1. hexagonal RuZr6Sb2 (space group P-62m): r2SCAN meta-GGA unit-cell volume 195.9 Å³, number of formula units Z 1
2. cubic InAuZr (space group F-43m): vdW-DF3-opt2 unit cell volume 269.0 Å³, number of atoms in the cell 12
3. tetragonal CrBeCa2N4 (space group I-4): r2SCAN meta-GGA unit cell volume (16 atoms) 190.7 Å³
4. VTe2 (space group Pnnm): r²SCAN+rVV10 cell volume V 157.6 Å³, number of formula units Z 2
5. rhombohedral Ru3Th2Li (space group R-3m): r2SCAN meta-GGA volume of the unit cell (hexagonal axes) 331.2 Å³, number of formula units Z 3
6. GdNi4Ga2Al (space group R-3m): HISS unit cell volume (hexagonal axes) 343.4 Å³, number of formula units Z 3, volume per atom 14.31 Å³
7. Cs3K2HgF9 (space group P-3m1): r2SCAN meta-GGA unit cell volume 323.2 Å³, number of formula units Z 1
8. tetragonal Al3Co6MoTa2 (space group P4/mmm): DFT (PBEsol) unit-cell volume 147.0 Å³, number of atoms in the cell 12, volume per atom 12.25 Å³
9. cubic WN (space group Fm-3m): r2SCAN meta-GGA volume of the conventional unit cell 81.36 Å³, number of atoms in the cell 8
10. orthorhombic CrGaSe3 (space group Cmc21): r²SCAN+rVV10 unit-cell volume 446.8 Å³, number of atoms in the cell 20
11. monoclinic InAgMg2S4 (space group Cm): PET-MAD-S 1.6 (machine-learned potential) conventional cell volume (16 atoms) 377.2 Å³
12. Ba15SrTi16O48 (space group R3m): r²SCAN+rVV10 cell volume (hexagonal axes) 3067 Å³, number of atoms in the cell 240
13. rhombohedral Ga6InN5As2 (space group R3m): MACE-MPA-0 (machine-learned potential) unit-cell volume (hexagonal axes) 649.9 Å³, number of formula units Z 3
14. trigonal Hg3SSeTe (space group P3m1): PET-OMat-S (machine-learned potential) cell volume V 189.1 Å³, number of formula units Z 1
15. triclinic Zn7Cd8CaTe12Se4 (space group P1): HSEsol unit cell volume 961.0 Å³, number of formula units Z 1
16. BaMnN3 (space group Cmcm): MS-PBEl unit-cell volume 299.2 Å³, number of atoms in the cell 20, volume per atom 14.96 Å³